Calculated properties

1. copper mercury tin oxide Cu$_{2}$HgSn$_{2}$O$_{4}$ [P1, no. 1]: r²SCAN+rVV10 unit cell volume (Z = 8) 968.4 Å³
2. LiHF$_{2}$ [R$\bar{3}$m, no. 166]: HSE06 unit-cell volume (hexagonal axes, Z = 3) 102.1 Å³, volume per atom 8.510 Å³
3. Bi$_{4}$SeTe$_{5}$ [R$\bar{3}$m, no. 166]: rVV10 unit-cell volume (hexagonal axes) 1051 Å³, number of formula units Z 3
4. Ga$_{3}$Al$_{2}$N$_{3}$P$_{2}$ [Cm, no. 8]: PET-OMat-S (machine-learned potential) volume of the conventional unit cell (20 atoms) 290.8 Å³
5. RuPt intermetallic [P4/mmm, no. 123]: mBEEF cell volume V 27.76 Å³, number of atoms in the cell 2
6. Cu$_{3}$Bi intermetallic [I4/mmm, no. 139]: HSE06 unit cell volume 129.3 Å³, number of atoms in the cell 8, volume per atom 16.16 Å³
7. Mg$_{4}$TeSe$_{3}$ [P3m1, no. 156]: r²SCAN+rVV10 unit-cell volume 222.1 Å³, number of atoms in the cell 8
8. AuTe₂I [Pmma]: PBE volume of the unit cell 258.5 Å³, number of atoms in the cell 8, volume per atom 32.31 Å³
9. La3RhNi2Sn3 [P-62m]: r2SCAN unit-cell volume (9 atoms) 202.6 Å³, volume per atom 22.51 Å³
10. LaIrIn$_{2}$ intermetallic [Cmcm, no. 63]: r²SCAN+SOC unit cell volume 374.1 Å³, number of formula units Z 4
11. NbRuMo$_{4}$ intermetallic [Cmmm, no. 65]: BEEF-vdW unit cell volume (Z = 2) 191.4 Å³
12. TiWCAs [P63mc]: r²SCAN+SOC unit cell volume 105.7 Å³, number of formula units Z 2
13. InAl2As3 [P3m1]: GFN1-xTB (tight binding) unit cell volume 138.8 Å³, number of formula units Z 1
14. NaScSTe [R3m, no. 160]: PBEsol unit cell volume (hexagonal axes, Z = 3) 284.5 Å³
15. Cd$_{3}$CSe [Pmmm, no. 47]: MACE-MPA-0 (machine-learned potential) (remark: doubtful: it relaxed to a cell whose proportions differ from the given one's by over 8%) unit cell volume (5 atoms) 107.5 Å³
16. Rb$_{3}$KNa$_{2}$Bi$_{2}$ intermetallic [P3m1, no. 156]: r²SCAN+rVV10 cell volume 332.7 Å³, number of formula units Z 1
17. zirconium vanadium selenide ZrVSe$_{4}$ [P2/m, no. 10]: rVV10 unit cell volume (6 atoms) 140.0 Å³
18. Sn$_{7}$Ge$_{3}$Si$_{6}$ [Pm, no. 6]: PBEsol unit-cell volume 422.4 Å³, number of atoms in the cell 16
19. Mg$_{3}$Sc$_{6}$Hf$_{2}$Ti intermetallic [Cmmm, no. 65]: PBEsol (remark: doubtful: it relaxed to a cell whose proportions differ from the given one's by over 8%) cell volume V (Z = 2) 531.9 Å³
20. Co$_{2}$Ir$_{3}$ intermetallic [R$\bar{3}$m, no. 166]: r2SCAN cell volume V (hexagonal axes) 196.3 Å³, number of formula units Z 3
21. UFe₂Ge₂ [I4/mmm]: r2SCAN volume of the conventional unit cell (10 atoms) 169.8 Å³
22. magnesium oxide MgO [P4$_{2}$/mnm, no. 136]: PBEsol cell volume 99.26 Å³, number of formula units Z 4
23. sodium magnesium hydride Na$_{4}$MgH$_{6}$ [Cc, no. 9]: r2SCAN unit-cell volume 637.6 Å³, number of atoms in the cell 44, volume per atom 14.49 Å³
24. xenotime TmPO$_{4}$: revTPSS cell volume V (24 atoms) 278.6 Å³